formula, symmetry, case, functional, Seebeck coefficient at 600 K and a carrier concentration of 1e+18 cm⁻³ [μV K⁻¹], Seebeck coefficient at 600 K and a carrier concentration of 1e+19 cm⁻³ [μV K⁻¹], Seebeck coefficient at 600 K and a carrier concentration of 1e+20 cm⁻³ [μV K⁻¹], Seebeck coefficient at 600 K and a carrier concentration of 1e+21 cm⁻³ [μV K⁻¹]
TaGaSr2O6, I4/m, n-type conduction, HSE06 + spin-orbit coupling, -706, -509, -316, -153
SnMgLa2O6, R-3, n-type conduction, r²SCAN + spin-orbit coupling, -782, -584, -388, -210